O as an interstitial at the interface of TiSi(001) on Si(111), 0.49×10¹⁴ per cm² by DFT (r2SCAN) (remark: the contact is strongly strained; an idealized interface; this method failed its lab check) → segregation energy relative to bulk silicon -0.13 eV, interfacial segregation energy relative to bulk TiSi -0.61 eV
tetragonal Ga$_{3}$Sn$_{5}$ [P4/mmm, no. 123] by DFT (r2SCAN) → reflectivity at 450 nm 87 %, reflectivity at 550 nm 84 %, reflectivity at 633 nm 89 %, reflectivity at 650 nm 90 %
Al$_{0.8}$Ga$_{0.2}$O$_{1.5}$/GaN interface by dielectric-dependent PBE0 (remark: a learned potential made the glass) → calculated insulator band gap 6.60 eV
Ag4In3SbO4S4 [I4mm] by DFT (r2SCAN) → volume 16.7 Å3/atom
tetragonal PrSF [P4/nmm, no. 129], p-type transport by r²SCAN+SOC → S at carrier concentration 1e+18 cm⁻³ and T = 300 K 522 uV/K, S at carrier concentration 1e+19 cm⁻³ and T = 300 K 328 uV/K, S at carrier concentration 1e+20 cm⁻³ and T = 300 K 164 uV/K, S at carrier concentration 1e+21 cm⁻³ and T = 300 K 72 uV/K
orthorhombic ordered Ba$_{1.5}$Sr$_{0.5}$Sn [Ibam, no. 72], p-type transport by HSE06+SOC → S at carrier concentration 1e+18 cm⁻³ and T = 300 K 337 uV/K, S at carrier concentration 1e+19 cm⁻³ and T = 300 K 164 uV/K, S at carrier concentration 1e+20 cm⁻³ and T = 300 K 73 uV/K, S at carrier concentration 1e+21 cm⁻³ and T = 300 K 26 uV/K
Hf3Al3C5 [P63/mmc], (10-11) surface, ending in Hf (out of HfAlC) over Al (out of AlC), C, Al (out of HfAl2), C, C (out of AlC), Al (out of HfAlC), C, Hf, Hf, HfC (out of HfAlC), Al (out of AlC), C, C, HfAl (out of HfAl2), C, C (out of AlC) and HfAlC by DFT (r2SCAN) → work function φ 3.49 eV
orthorhombic Sr$_{2}$VO$_{4}$Cl [Pbcm, no. 57] by DFT (r2SCAN) → electron polaron coupling constant α 7.71, hole Fröhlich coupling constant 7.14, mean energy of the longitudinal polar phonons 40 meV